First-principles data

compound & space group & system & theory & remark & result \\
\hline
Y$_{3}$MgAg$_{4}$ & No. 123 & - & r²SCAN & - & average volume per atom 22.6 Å3/atom \\
TaNb$_{3}$N$_{4}$ & No. 11 & at p = 3 GPa & GGA-PBEsol & - & unit-cell edge length a 6.199 Å; lattice constant b 4.342 Å; c 6.945 Å; mass density 10.24 g/cm³; mean nearest-neighbor separation 2.131 Å \\
Hf$_{6}$Sn$_{2}$C & No. 225 & - & r²SCAN & - & bandgap calculated with spin–orbit coupling (SOC) 0.00 eV \\
C$_{12}$H$_{8}$F$_{12}$I$_{2}$N$_{2}$ & No. 2 & - & r2SCAN+rVV10 & - & elastic tensor component C$_{45}$ -2.5 GPa; elastic tensor component C$_{46}$ -2.1 GPa; elastic tensor component C$_{56}$ 3.1 GPa \\
C$_{8}$H$_{18}$As$_{2}$O$_{4}$ & No. 12 & at p = 1 GPa & HSE06+D3 & - & theoretical band-gap energy 5.49 eV \\
RhOF & No. 59 & - & r2SCAN+rVV10 & - & average volume of rhodium atoms by Bader partitioning 11.9 Å3; average volume of oxygen atoms by Bader partitioning 9.9 Å3; average volume of fluorine atoms by Bader partitioning 12.2 Å3 \\
Na2AgNpO6 & C2/m & - & r²SCAN & - & hole effective mass along [010] 1.6 m₀; hole eff. mass (c direction) 2.2 m₀; effective mass of holes normal to the (100) plane 16 m₀ \\
HfTi5Fe4Cu2 & I4/mmm & - & MACE-MPA-0 (machine-learned potential) & without LO-TO splitting & top zone-centre optical mode 268 cm-1 \\
Rb$_{2}$PbO$_{3}$ & No. 36 & - & r²SCAN & signs depend on the cell's orientation & nonlinear optical coefficient d$_{32}$ -4.77 pm/V; nonlinear optical coefficient d$_{33}$ 3.04 pm/V; nonlinear optical coefficient d$_{31}$ 2.65 pm/V \\
MnP-type ZrTe & - & - & r²SCAN & - & vibrational Helmholtz free energy at 50 K 25 meV per atom; vibrational Helmholtz free energy at 100 K 21 meV per atom; vibrational Helmholtz free energy at 200 K -1 meV per atom; vibrational Helmholtz free energy at 298 K -34 meV per atom; vibrational Helmholtz free energy at 600 K -179 meV per atom; vibrational Helmholtz free energy at 1000 K -431 meV per atom \\
BaNb$_{2}$O$_{6}$ & No. 12 & uniaxial strain ∥ [001]: -2.4% & G0W0+BSE & - & exciton binding energy (lowest direct state) 0.976 eV; refractive index at 589 nm including excitonic effects 2.059 \\
RbAu$_{5}$ & No. 191 & - & r²SCAN & - & bare intraband plasma frequency ħω_p 5.14 eV; minimum principal-axis bare plasma energy ħω_p,min 4.53 eV; absorptance averaged over the solar spectrum in the opaque limit 42 %; luminous transmittance of a 10 nm thick film 36 %; bandwidth of hyperbolic dispersion 0.30 eV; average interband ε₂ between 800 and 2500 nm 16 \\